We ran GGA-PBEsol on RaP2O6 (space group P-31m) and found that its cell volume is 109.3 Å³ and its number of formula units Z is 1.

We ran HSE06 on Cd3ZnS4 (space group No. 31) and found that its cell volume is 384.0 Å³ and its number of formula units Z is 2.

We ran HSEsol on YTaO4 (space group Cmc21) and found that its volume of the unit cell is 307.8 Å³ and its number of atoms in the cell is 24.

We ran PET-OMAD-S (machine-learned potential) on Ag (space group Fm-3m) and found that its unit cell volume (4 atoms) is 66.40 Å³ and its volume per atom is 16.60 Å³.

When BiTeBr (space group No. 62) is calculated with r2SCAN+D3(BJ), the cell volume V is 404.4 Å³, the number of atoms in the cell is 12 and the volume per atom is 33.70 Å³.

We ran r²SCAN on CaPbTe2 (space group No. 123) and found that its cell volume V (Z = 1) is 135.5 Å³.

When V2MnRu3 (space group No. 123) is calculated with r²SCAN, the unit cell volume is 81.72 Å³ and the number of atoms in the cell is 6.

When Hf2In2N (space group No. 166) is calculated with PET-OMAD-S (machine-learned potential), the volume of the unit cell (hexagonal axes, 15 atoms) is 273.3 Å³.

We ran PET-OMat-S (machine-learned potential) on InBiSe2 (space group No. 123) and found that its cell volume (4 atoms) is 112.2 Å³ and its volume per atom is 28.05 Å³.

When In3Ga2As2P3 (space group No. 160) is calculated with PET-MAD-S 1.6+D3(BJ) (machine-learned potential), the volume of the conventional unit cell (hexagonal axes) is 725.7 Å³, the number of atoms in the cell is 30 and the volume per atom is 24.19 Å³.

We ran rVV10 on C16H10CdN4O2 (space group P-1) and found that its conventional cell volume is 333.9 Å³ and its number of formula units Z is 1.

We ran r²SCAN on RuPSe (space group P21/c) and found that its volume of the unit cell is 197.0 Å³, its number of formula units Z is 4 and its volume per atom is 16.41 Å³.

When WO2Cl2 (space group No. 62) is calculated with r2SCAN+rVV10, the cell volume V is 412.4 Å³ and the number of formula units Z is 4.

When InGaAl3Sb5 (space group Imm2) is calculated with r2SCAN+SOC, the volume of the unit cell is 608.1 Å³ and the number of formula units Z is 2.

When Co3NiAlSi3 (space group Pm) is calculated with r²SCAN, the volume of the conventional unit cell is 94.16 Å³ and the number of formula units Z is 1.

When Mg3ZnAl2P2N8 (space group No. 1) is calculated with HSE06, the unit-cell volume is 170.0 Å³ and the number of formula units Z is 1.

We ran HSE06 on ZrWMo2O8 (space group No. 36) and found that its unit cell volume (Z = 4) is 580.8 Å³.

We ran r2SCAN+D3 on HgIBr (space group No. 59) and found that its unit cell volume is 220.5 Å³ and its number of atoms in the cell is 6.

When Hf3Nb2O10 (space group No. 166) is calculated with GGA-PBEsol, the unit cell volume (hexagonal axes) is 467.0 Å³ and the number of formula units Z is 3.

We ran r²SCAN on Li2CaTa2O7 (space group No. 63) and found that its unit cell volume is 551.0 Å³ and its number of atoms in the cell is 48.

We ran r²SCAN on InGa6P3As4 (space group No. 160) and found that its cell volume V (hexagonal axes, 42 atoms) is 941.7 Å³.

We ran r²SCAN on MgSO3 (space group No. 148) and found that its conventional cell volume (hexagonal axes, 90 atoms) is 1063 Å³.

We ran r2SCANh on Ag16Cu8SbP7S32 (space group I-4) and found that its volume of the conventional unit cell is 2595 Å³, its number of formula units Z is 2 and its volume per atom is 20.27 Å³.

We ran rev-vdW-DF2 on Sn3Ge5Te8 (space group Cm) and found that its unit cell volume is 945.8 Å³ and its number of formula units Z is 2.

When BiSb3Se3Te3 (space group No. 160) is calculated with PBE+D3(BJ), the volume of the unit cell (hexagonal axes) is 877.7 Å³ and the number of formula units Z is 3.

When Ba2SrMgS4 (space group No. 65) is calculated with r²SCAN, the cell volume V (Z = 2) is 458.3 Å³.

We ran MACE-MPA-0 (machine-learned potential) on Co2PdPt4 (space group No. 107) and found that its cell volume is 202.2 Å³ and its number of atoms in the cell is 14.

We ran SevenNet-l3i5 (machine-learned potential) on CdTiO3 (space group No. 161) and found that its unit cell volume (hexagonal axes, Z = 6) is 353.2 Å³.

When Zr4NiRu3 (space group No. 229) is calculated with r²SCAN, the unit cell volume (16 atoms) is 273.9 Å³ and the volume per atom is 17.12 Å³.

We ran PBE+D3 on AgAlTe2 (space group I-42d) and found that its unit cell volume is 492.5 Å³ and its number of formula units Z is 4.

We ran r2SCAN+rVV10 on CdSn2Br6 (space group No. 166) and found that its unit cell volume (hexagonal axes) is 860.8 Å³ and its number of formula units Z is 3.

We ran r²SCAN on AgScZr2O6 (space group No. 10) and found that its unit-cell volume is 362.0 Å³ and its number of formula units Z is 2.